[PBEsol+DMFT] VPt4Si5 (P3m1, #156), +0.8% isotropic strain within the (0001) plane: electronic specific heat coefficient = 9.67 mJ/(mol K²)
[PBEsol+DMFT] CuWSe4 (P2/c, #13): electronic specific heat coefficient = 7.638 mJ/(mol K²)
[PBEsol+DMFT] Ru2IrSi3 (P4/mmm, #123): electronic specific heat coefficient = 7.710 mJ/(mol K²)
[PBEsol+DMFT] YNi4In (F-43m, #216): electronic specific heat coefficient = 13.488 mJ/(mol K²)
[PBEsol+DMFT] CaRhN(110) (P4/mmm, #123), thickness t = 5.0 Å: electronic specific heat coefficient = 4.134 mJ/(mol K²)
[PBEsol+DMFT] Hf2ZrTa3Mn6 (Cmmm): electronic specific heat coefficient = 34.33 mJ/(mol K²)
[PBEsol+DMFT] WCr2PtC (P4/mmm), +1% biaxial strain in the (001) plane: electronic specific heat coefficient = 24.320 mJ/(mol K²)
[PBEsol+DMFT] RuCo4NiGa2 (R-3m, #166): electronic specific heat coefficient = 119.12 mJ/(mol K²)
[PBEsol+DMFT] Ta2NbVN4 (P4mm, #99) (remark: not the ground state): electronic specific heat coefficient = 19.536 mJ/(mol K²)
[PBEsol+DMFT] HfNi2Si2 (I4/mmm, #139), +0.75% strain applied along the [100] axis: electronic specific heat coefficient = 5.655 mJ/(mol K²)
[PBEsol+DMFT] La2Nb2O7 (C2/m), on the lattice of La2Ti2O7: electronic specific heat coefficient = 8.73 mJ/(mol K²)
[PBEsol+DMFT] Zn2Ni12CuAg (Cmmm, #65): electronic specific heat coefficient = 192.5 mJ/(mol K²)
[PBEsol+DMFT] Ta3Cr (P4/mmm): electronic specific heat coefficient = 14.236 mJ/(mol K²)
[PBEsol+DMFT] CoSc2O (R-3m), -2% uniaxial strain along [0001]: electronic specific heat coefficient = 8.100 mJ/(mol K²)
[PBEsol+DMFT] Rh3Sb (I4/mmm, #139): electronic specific heat coefficient = 17.884 mJ/(mol K²)
[PBEsol+DMFT] Ir2RhZn (I-4m2, #119): electronic specific heat coefficient = 5.724 mJ/(mol K²)
[PBEsol+DMFT] NbV4Fe5 (P4/mmm): electronic specific heat coefficient = 56.07 mJ/(mol K²)
[PBEsol+DMFT] FeRhAl2 (P4/mmm, #123): electronic specific heat coefficient = 11.612 mJ/(mol K²)
[PBEsol+DMFT] PdPtBi2O8 (P2/m, #10), in the unit cell of NiPtBi2O8: electronic specific heat coefficient = 17.98 mJ/(mol K²)
[PBEsol+DMFT] Ba2NiGe (R3m): electronic specific heat coefficient = 6.432 mJ/(mol K²)
[PBEsol+DMFT] PdAgO2 (Pmmm, #47), -2% isotropic strain within the (001) plane: electronic specific heat coefficient = 5.544 mJ/(mol K²)
[PBEsol+DMFT] LaSc2RhZn2 (I4mm): electronic specific heat coefficient = 11.664 mJ/(mol K²)
[PBEsol+DMFT] VPd5 (Cmmm, #65), -1.6% isotropic strain within the (100) plane: electronic specific heat coefficient = 30.660 mJ/(mol K²)
[PBEsol+DMFT] MnFe2Co (P-6m2, #187): electronic specific heat coefficient = 21.944 mJ/(mol K²)